First-principles data

formula & space group & method & remark & result & expt. \\
\hline
La$_4$FeGa$_3$O$_{12}$ & No. 2 & r2SCAN+U and HSE06 & - & electronic dielectric constant 4.57; ε$_{ion}$ 24.7; index of refraction 2.14; birefringence Δn 0.049; normal-incidence reflectance below the band gap 0.131; electronic polarizability α$_e$ 30.9 Å³ per formula unit & - \\
Ba$_2$SrHf$_2$O$_7$ & No. 139 & DFT-r2SCAN & - & electronic dielectric constant 4.07; ε$_{ion}$ 72.4; index of refraction 2.02; birefringence Δn 0.013; normal-incidence reflectance below the band gap 0.114; electronic polarizability α$_e$ 22.5 Å³ per formula unit & - \\
BaCuRuO$_5$ & No. 2 & DFT-HSE06 & - & electronic dielectric constant 8.81; index of refraction 2.97; birefringence Δn 0.546; normal-incidence reflectance below the band gap 0.246; electronic polarizability α$_e$ 17.9 Å³ per formula unit & - \\
Ag$_2$CuZnF$_6$ & No. 14 & DFT-HSE06 & - & electronic dielectric constant 2.71; index of refraction 1.65; birefringence Δn 0.033; normal-incidence reflectance below the band gap 0.060; electronic polarizability α$_e$ 10.8 Å³ per formula unit & - \\
ZnSnO$_3$ & No. 62 & DFT-r2SCAN & has imaginary modes & electronic dielectric constant 4.47; index of refraction 2.12; birefringence Δn 0.021; normal-incidence reflectance below the band gap 0.128; electronic polarizability α$_e$ 7.04 Å³ per formula unit; maximum polar LO phonon wavenumber 736 cm⁻¹ & - \\
YHSe & P-6m2 & DFT-r2SCAN & - & electronic dielectric constant 7.81; ε$_{ion}$ 5.99; index of refraction 2.80; birefringence Δn 0.008; normal-incidence reflectance below the band gap 0.224; electronic polarizability α$_e$ 8.29 Å³ per formula unit & - \\
WO$_3$ & No. 57 & DFT-HSE06 & - & electronic dielectric constant 4.75; index of refraction 2.18; birefringence Δn 0.263; normal-incidence reflectance below the band gap 0.138; electronic polarizability α$_e$ 7.40 Å³ per formula unit & WO3 (P21/c): electronic permittivity 5 (300 K), refractive index 2.5 (single crystal, 298 K, mean of principal indices, modified Chaulnes method), size of the birefringence 0.42 (single crystal, 298 K, maximum birefringence, modified Chaulnes method) \\
Ca$_2$YVO$_6$ & No. 14 & DFT-r2SCAN & - & electronic dielectric constant 5.34; ε$_{ion}$ 91.0; index of refraction 2.31; birefringence Δn 0.052; normal-incidence reflectance below the band gap 0.157; electronic polarizability α$_e$ 17.3 Å³ per formula unit & - \\
Cd$_4$OF$_6$ & No. 137 & DFT-HSE06 & - & electronic dielectric constant 2.72; index of refraction 1.65; birefringence Δn 0.015; normal-incidence reflectance below the band gap 0.060; electronic polarizability α$_e$ 13.3 Å³ per formula unit & - \\
SrGa2S4 & Fddd & BLYP & - & electronic dielectric constant 5.06 & - \\
vonsenite (Fe$_3$O$_2$(BO$_3$)) & - & DFT-HSE06 & - & electronic dielectric constant 4.85; index of refraction 2.20; birefringence Δn 0.283; normal-incidence reflectance below the band gap 0.141; electronic polarizability α$_e$ 12.1 Å³ per formula unit & - \\
monoclinic double perovskite Sr$_2$YNbO$_6$ & - & r2SCANh & - & electronic dielectric constant 4.03; lowest zone-centre optical mode frequency 93 cm⁻¹; highest Γ-point phonon frequency including LO–TO splitting 795 cm⁻¹ & - \\